DFT (r2SCAN) run on CaCoCrVSe6 (P312, trigonal) finished: magnetization M = 0.40 Bohr magnetons per atom
hybrid DFT (HSE06) run on SrP3 (C2/m), (20-1) surface, ending in Sr over Sr and 6 P, from the bulk band edges finished: surface electron affinity = 2.18 eV
DFT (PBEsol) run on PbSi6C2Ge5 (R3m) finished: lowest zone-centre optic mode frequency (negative when imaginary) = 37.50 cm-1
hybrid DFT (HSE06) run on NiGaRhO4 (P4122, tetragonal) finished: largest magnitude of the magnetisation integrated over one Ni-centred atomic sphere = 1.71 μB
r2SCAN+U+rVV10 run on RbCuMnBr6 (C2) finished: formation energy per atom = -0.94 eV/atom
DFT (r2SCAN) run on ScIr3B2(10-10) slab (P6/mmm, hexagonal) finished: surface energy σ = 2.30 J/m^2
DFT (r2SCAN) run on Cu2AsTeSe2 (Cmc21, orthorhombic) finished: real dielectric function ε1(633 nm) = 9.3, imaginary relative permittivity (2nk) at 633 nm = 9.1
r2SCAN+rVV10 shifted to the HSE06 gap run on AgIn5Te8 (C2, monoclinic) finished: refractive index at 589 nm for light polarized nearly perpendicular to the ab plane = 3.69, b-axis refractive index at 589 nm = 3.70, refractive index at 589 nm for light polarized at 5° to a = 3.77
DFT (r2SCAN) run on Hf4NiAs (I422, tetragonal) finished: shear modulus = 47.4 GPa, E-modulus = 128 GPa, Poisson's ratio ν = 0.35, mass density = 12.7 g/cm3, bulk modulus B = 143 GPa, universal anisotropic index = 0.61
HSE06 + spin-orbit coupling run on ordered CdTe0.2Se0.8 (P3m1, trigonal), CB electrons finished: Seebeck coefficient (1e+18 cm⁻³ doping, 900 K) = -323 μV/K, Seebeck coefficient (1e+19 cm⁻³ doping, 900 K) = -170 μV/K, Seebeck coefficient (1e+20 cm⁻³ doping, 900 K) = -67 μV/K
LC-ωPBE run on CaTiF6 (R-3, rhombohedral) finished: calculated minimum direct energy gap = 12.91 eV, median optical excitation energy = 19.38 eV
DFT (r2SCAN) run on Mg5(BO3)3F (Pnma, orthorhombic) finished: compression modulus = 133 GPa